Computed values

Q: What does optB86b-vdW give for Br3 Cl6 Sb1 (space group P-1)?
A: The magnetic moment is 0.00 μB per formula unit.

Task: estimate the optB86b-vdW result for silver copper iron oxide (AgCuFe2O4) (space group P-6m2) (remark: other calculations of this phase find no net moment).
Answer: magnetic moment 2.00 μB per formula unit

Q: What does r2SCAN+U+rVV10 give for cesium vanadium bromide (Cs2VBr5) (space group I4mm)?
A: The magnetic moment is 2.0 μB per formula unit.

Q: What does GGA-PBEsol give for barium scandium iridium oxide (BaScIrO6) (space group P312) (remark: other calculations of this phase find no net moment)?
A: The magnetic moment is 1.98 μB per formula unit.

Q: What does PBE+U give for potassium iron cobalt fluoride (K3Fe2CoF9) (space group P4/mmm) (remark: another spin order may be lower)?
A: The magnetic moment is 5.00 μB per formula unit.

Task: estimate the vdW-DF2 result for L12 Ni3Al.
Answer: magnetic moment 0.7 μB per formula unit

Q: What does r²SCAN give for BaPdPu2S4 (space group Cmcm)?
A: The magnetic moment is 10.0 μB per formula unit.

Q: What does r²SCAN give for Ti5Ni2Cd2 intermetallic (space group I4/mmm) (remark: the magnetic order is undecided)?
A: The magnetic moment is 1.12 μB per formula unit.

Q: What does HSEsol give for InSbNi2O6 (space group R3)?
A: The magnetic moment is 0.00 μB per formula unit.

Q: What does WC give for lanthanum ruthenium aluminum oxide (La2RuAlO6) (space group R-3) (remark: other calculations of this phase find no net moment)?
A: The magnetic moment is 0.95 μB per formula unit.

Q: What does GGA-PBE give for KEuPd5Cu5 intermetallic (space group Cmm2) (remark: another spin order may be lower)?
A: The magnetic moment is 6.90 μB per formula unit.

Q: What does GGA-PBE give for barium neodymium vanadium oxide (BaNdV2O6) (space group Fm-3m) (remark: 4f moments left out)?
A: The magnetic moment is 0.00 μB per formula unit.